Computed values

HfZn12 in I4/mmm, no. 139 was studied in r2SCAN meta-GGA, where its elastic constant (C11) equals 214 GPa, its elastic constant (C12) equals 45.0 GPa, its elastic constant (C13) equals 76.6 GPa, its elastic constant (C33) equals 152 GPa, its elastic constant (C44) equals 69.6 GPa and its elastic constant (C66) equals 50.8 GPa.
Within HSE06 hybrid DFT, AlCo2Fe2GaNi2 in P-4m2, no. 115 is found to have a theoretical gap of one spin of 1.63 eV.
Ca2CdNi2 in Immm was studied in HSE06 hybrid DFT, where its density of states within about 0.2 eV of the Fermi level equals 0.390 states/eV per atom.
NiO6SnTe in P-31c, no. 163 was studied in r2SCAN+U, where its energy above hull equals 94 meV/atom, its density equals 6.45 g/cm³ and its formation energy with spin-orbit coupling equals -1.388 eV/atom.
Within r2SCAN meta-GGA, Cr3Hf2W in R-3m, no. 166 is found to have a states at Fermi level with spin-orbit coupling of 0.45 per eV per atom and a cohesive energy with spin-orbit coupling of 4.98 eV/atom.
Within r2SCAN meta-GGA, LaRh4Se8 in R-3m, no. 166 is found to have a mean Bader basin volume (La) of 21.7 Å³, a mean Bader basin volume (Rh) of 15.8 Å³ and a mean Bader basin volume (Se) of 27.7 Å³.
BaBi2S4 in Cmcm, no. 63 was studied in r2SCAN+rVV10, where its band centre from the valence band top (filled shells, S 3p) equals -1.99 eV.
AgBa2NPt in P4/mmm, no. 123 was studied in r2SCAN+rVV10, where its plasma frequency equals 3.61 eV, its rms Fermi velocity equals 6.06 ×10⁵ m/s, its resistivity times mean free path equals 23.8 ×10⁻¹⁶ Ω m², its lowest plasma frequency equals 3.25 eV, its highest plasma frequency equals 4.24 eV and its resistivity times mean free path along best axis equals 17.6 ×10⁻¹⁶ Ω m².
Within r2SCAN meta-GGA, Co4Ga in I4/m, no. 87 is found to have a width of hyperbolic range of 0.00 eV and a mean interband ε2 from 800 to 2500 nm of 30.
Within r2SCAN-L, In substituting for Au (11-fold site) in ZrAu3Al2 in P63/mmc (1 in 18) is found to have a density of states within about 0.4 eV of the Fermi level of 0.414 states/eV per atom.
Within r2SCAN meta-GGA, AgCu5Zn2 in Amm2, no. 38 is found to have a formation energy of -0.02 eV/atom.
Within r2SCAN+rVV10 with HSE06 band edges, Fm-3m Ag(111) on P21/c BaO2H2(10-1), fit 2 (remark: this method failed a lab check: a barrier's change between two metals on one substrate) is found to have an electron barrier of 3.29 eV and a hole barrier of 3.19 eV.
LaP2Ti in R-3m, no. 166 was studied in r2SCAN meta-GGA, where its resistivity times mean free path along worst axis equals 16.7 ×10⁻¹⁶ Ω m².
Lu2MnO4 in P21/c was studied in r2SCAN+U, where its density equals 8.51 g/cm³.
Within r2SCAN meta-GGA, BiMg3Rh in Pmma, no. 51 is found to have a colour CIELAB (L*) of 77, a colour CIELAB (a*) of 3, a colour CIELAB (b*) of -2 and a colour CIELAB (C*) of 4.
Within r2SCAN+rVV10 shifted to the HSE06 gap, Ba4In2S5Se2 in P4/mbm, no. 127 is found to have a refractive index at 589 nm (across c) of 2.42 and a refractive index at 589 nm (along c) of 2.52.
Within r2SCAN meta-GGA, Ni3PdV2 in Pmm2, no. 25 is found to have a spin polarisation at Fermi level of -2 %.
The Mn_{Si} defect (site 2 of 2) in alpha-strontium metasilicate in C2/c, no. 15 (substituted fraction x = 1/6) was studied in r2SCAN meta-GGA, where its net spin moment of the cell equals 3 μB and its largest spin moment on one atom equals 2.407 μB.
geikielite (MgTiO3) in R-3 (at 600 K) was studied in r2SCAN meta-GGA, where its cubic forces at classical thermal displacements percent of harmonic equals 19, its four phonon percent of heat carrying phonons scattering equals 9 and its tunnelling percent of conductivity equals 16.
Within r2SCAN+rVV10, glassy C:H (88 at.% C and 12 at.% H, mass density 3.036 g cm⁻³) (remark: a learned potential made the glass; the glass is under strong stress) is found to have a harmonic heat capacity (500 K) of 1.25 J/(g K) and a harmonic heat capacity (600 K) of 1.46 J/(g K).
RbReCl6 in R-3 was studied in r2SCAN+rVV10, where its sizes of spin moments (with spin-orbit coupling, Re) equals 1.20 μB and its net spin moment (with spin-orbit coupling) equals 1.94 μB per formula unit.
Within r2SCAN meta-GGA, WPd14Cu in P4/mmm is found to have a states at Fermi level with spin-orbit coupling of 0.84 per eV per atom.
A (211) slab of cobalt monoboride in Pnma, no. 62 (nonmagnetic calculation) was studied in r2SCAN meta-GGA, where its work function equals 5.09 eV.
IrO12Sc6 in R-3, no. 148 was studied in r2SCAN meta-GGA, where its electron mass (in the ab plane) equals 28 m_e.